Computed values

Formula & Symmetry & System & Functional & Remark & Result \\
\hline
hexagonal delafossite YCuO$_2$ & - & - & LAK & doubtful: it includes the strain energy of another functional's geometry & formation energy -2.73 eV atom⁻¹ \\
NaScMoO5 & Pna21 & no spin & r²SCAN & - & crystallographic density D$_x$ 3.59 g/cm³; cohesive energy (E$_{coh}$) 5.76 eV atom⁻¹ \\
(010) Fe$_3$Ni$_4$ surface & Immm & film 8.8 angstroms in thickness & GGA-PBEsol & - & magnetic moment per atom 1.52 μB/atom \\
PtAuTeO$_6$ & C2/c & - & r²SCAN & - & bulk modulus B$_0$ 118 GPa \\
Pm-3m NdHg(100) on Cmcm CsCuO(110) & - & - & r2SCAN+rVV10 & this method failed a lab check: work of separation & W$_{sep}$ 0.78 J m-2 \\
In$_2$Cu$_2$BiSb & P$\bar{4}$m2 & at 2 GPa & LDA & - & volume 21.3 Å³ per atom \\
Ca$_6$Au$_2$P & P2$_1$/c & - & r²SCAN & - & avg. Bader charge (Ca) 1.22 e; avg. Bader charge (Au) -2.58 e; avg. Bader charge (P) -2.15 e \\
(140) Li$_2$Ca$_3$N$_6$ surface & Pmma & terminated by 0.5 Ca (out of CaN), with 0.5 N (out of 2 N), 0.5 N (out of 2 N), 0.5 N (out of CaN), a half layer of Li, a half layer of Ca, a half layer of Li, CaN$_{0.5}$ (out of CaN), 1.5 N (out of 2 N), 1.5 N (out of 2 N), Ca$_{0.5}$N (out of CaN) and Li beneath & r²SCAN & - & electron work function 2.32 eV \\
Lu3Fe7Co2 & R-3m & - & r²SCAN & - & calculated energy band gap 0.00 eV \\
In2GaAlAs4 & P3m1 & - & GGA-PBEsol & - & volume 25.5 Å³ per atom \\
CaCu2O2 & I41/amd & electrons & r2SCAN + SOC & - & S (900 K, doping 1e+18 cm⁻³) -484 μV/K; S (900 K, doping 1e+19 cm⁻³) -291 μV/K; S (900 K, doping 1e+20 cm⁻³) -139 μV/K \\
Ta$_3$Ni & Pm$\bar{3}$n & - & r²SCAN & - & volume 16.2 Å³ per atom \\